DFT results

We ran r2SCAN+rVV10 on NH4Li(H2PO4)2 (space group P21/c) and found that its E_hull is 0.0 meV atom⁻¹, its atomization energy per atom is 4.32 eV atom⁻¹ and its mass density is 2.06 g/cm³.
When Fe3Al (space group Fm-3m) is calculated with r2SCAN meta-GGA, the mass density is 6.67 g/cm³, the energy above the lowest-energy combination of other phases is 46 meV atom⁻¹, the atomization energy per atom is 4.54 eV atom⁻¹ and the density of states at the Fermi energy is 1.13 per eV per atom. Experimentally, it has a density of 6.72 g/cm³ (DO3, listed for Cr-containing Fe3Al (about 5% Cr, minor Mo, Nb, Zr, B)).
We ran r2SCAN meta-GGA on orthorhombic ZrHf2N4(001) (space group #63) and found that its surface ionization potential is 5.5 eV.
We ran r2SCAN+rVV10 on monoclinic TbLa2Cs3Te6 (space group #12) (remark: 4f levels left out) and found that its E_hull is 4 meV atom⁻¹, its mass density is 5.33 g/cm³ and its energy of formation including the spin-orbit interaction is -1.713 eV atom⁻¹.
When orthorhombic ordered Sn0.125Si0.875 (space group #38) (under uniaxial strain of +0.75% in the [001] direction) is calculated with HSE06 hybrid DFT, the theoretical band gap is 0.7 eV.
When orthorhombic Tl3CsPo2 (space group #71) is calculated with r2SCAN+rVV10, the E_f is -0.4 eV atom⁻¹.
We ran r2SCAN meta-GGA on monoclinic Ga2Cu2STe3 (space group #5) and found that its average electron effective mass is 0.10 m₀.
When hexagonal GaScO3 (space group #194) is calculated with r2SCAN meta-GGA, the E_f is -3.0 eV atom⁻¹.
We ran r2SCAN meta-GGA on rhombohedral AgTi2C (space group #166) and found that its plasma frequency is 3.11 eV, its root-mean-square Fermi velocity is 2.82 ×10⁵ m/s, its ρ_0 × λ is 15.8 ×10⁻¹⁶ Ω m², its minimum plasma frequency is 2.19 eV, its highest plasma frequency ω_p in any direction is 3.49 eV and its best-axis ρλ is 12.6 ×10⁻¹⁶ Ω m².
When Y2Sc4Se9 (space group P-3c1) is calculated with r2SCAN+rVV10, the valence-band separation E_v1 − E_v2 is 0.02 eV.
When AlSb(100) with a CdZnTe2(001) [zincblende (100)] overlayer, fit 2 is calculated with r2SCAN+rVV10, the shortest interatomic distance across the interface is 2.58 Å.
We ran r2SCAN+U shifted to the HSE06 gap on triclinic UIn2HgI6 (space group #1) and found that its long-wavelength index of refraction is 2.26, its ion-clamped dielectric constant is 5.10, its real part of the complex refractive index at 589 nm is 2.45, its long-wavelength refractive-index anisotropy is 0.089, its birefringence value (Δn) at λ = 589 nm is 0.146 and its direct absorption onset at α = 1 μm⁻¹ is 1.72 eV.
We ran r2SCAN+rVV10 on CsO(011) with a ZnSnP2(100) overlayer and found that its work of separation W_sep is 0.26 J m-2, its shortest interatomic distance across the interface is 3.55 Å and its interface dipole is 2.59 eV.
When NaLiS (space group P42/mmc) is calculated with PET-MAD-S 1.6 (machine-learned potential), the lowest zone-center optical phonon frequency (negative if imaginary) is 106.4 cm^-1.
When orthorhombic SnPtS (space group #29) is calculated with PET-MAD-S 1.6 (machine-learned potential) (remark: without LO-TO splitting), the highest phonon wavenumber at q = 0 (without LO–TO splitting) is 321 cm^-1.
When TiO2(101) (rutile type) covered by CuZn(110) is calculated with r2SCAN+rVV10, the metal–substrate distance is 1.78 Å.
We ran DFT (PBEsol) on AgAlSiTe4 (space group I-4) and found that its ε_s is 13.
When tetragonal ZnBa4 (space group #139) is calculated with r2SCAN meta-GGA, the mean Bader charge on barium atoms is 0.36 e and the mean Bader charge on zinc atoms is -1.45 e.
We ran r2SCAN+U on perovskite CrMn2SbO6 (at T = 600 K) and found that its a-axis lattice thermal conductivity is 2.2 W/(m·K), its lattice thermal conductivity along the b axis is 2.3 W/(m·K) and its lattice thermal conductivity along the c axis is 2.4 W/(m·K).
When monoclinic Hf2TeS6 (space group #12) is calculated with r2SCAN+rVV10 with HSE06 band edges, the n-type doping limit below the CBM is 0.34 eV.
When rhombohedral AuYS2 (space group #166) is calculated with PET-OMat-S (machine-learned potential), the E_f is -1.3 eV atom⁻¹.
We ran r2SCAN meta-GGA on Ba4Mg3Al (space group P4/mmm) and found that its C_abs/V of a small sphere in water (400–700 nm) is 29 μm²/μm³ and its C_abs/V of a small sphere in water (700–1350 nm) is 9.7 μm²/μm³.
We ran r2SCAN shifted to the HSE06 gap on tetragonal Ti2Ca3O7 (space group #139) and found that its long-wavelength index of refraction is 2.12, its ion-clamped dielectric constant is 4.48, its real part of the complex refractive index at 589 nm is 2.18, its long-wavelength refractive-index anisotropy is 0.038, its birefringence value (Δn) at λ = 589 nm is 0.042 and its Abbe number is 23. When Ti2Ca3O7 (Cmc21) is measured, the refractive index is 2.16 (at 589 nm, along c).
We ran r2SCAN+rVV10 on rhombohedral CuRb2Cs3Sb2 (space group #166) and found that its theoretical minimum direct band gap is 1.46 eV and its theoretical E_g^SOC is 1.18 eV.
We ran r2SCAN+rVV10 on orthorhombic RbCs3OCl2 (space group #71) and found that its electron mass parallel to the a-axis is 0.43 m₀, its effective electron mass in the b direction is 0.45 m₀ and its m_e* along c is 0.55 m₀.
We ran r2SCAN+rVV10 on orthorhombic C10H8CdCl2N2(021) (space group #50) (half a layer of H termination above 2 C) and found that its mean in-plane tensile surface stress is 0.2 N/m.
When KLiNpF6 (space group P-31c) is calculated with r2SCAN meta-GGA, the E_hull is 86 meV atom⁻¹, the atomization energy per atom is 4.92 eV atom⁻¹, the mass density is 4.30 g/cm³ and the energy of formation including the spin-orbit interaction is -3.584 eV atom⁻¹.
When O vacancy in anatase TiO2 (space group I41/amd) is calculated with HSE06 hybrid DFT, the total magnetic moment in charge state +2 is 0 μ_B.
When substitutional C on the As site (CAs) in orthorhombic MgBa2As2 (space group #36) (at (0, 0.17, 0.71), Wyckoff 4a) is calculated with HSE06 hybrid DFT, the E(+/0) - E_VBM is 0.09 eV, the E_CBM - E(+/0) is 1.37 eV, the E(0/-) - E_VBM is 0.87 eV and the E_CBM - E(0/-) is 0.60 eV.
When tetragonal Ni4Zr2HfSb4 (space group #121) is calculated with r2SCAN meta-GGA, the Sb 5s PDOS per atom integrated over occupied states is 1.5, the band center ε_5s − E_VBM of occupied Sb states is -9.75 eV, the Sb 5p PDOS per atom integrated over occupied states is 3.7 and the band center ε_5p − E_VBM of occupied Sb states is -3.07 eV.
We ran r2SCAN meta-GGA on monoclinic ErS2 (space group #14) and found that its highest infrared-active longitudinal optical mode frequency is 314 cm^-1.
We ran r2SCAN+rVV10 on rhombohedral HgSbAs(10-110) (space group #160) (Hg termination above As) and found that its work function φ is 4.7 eV.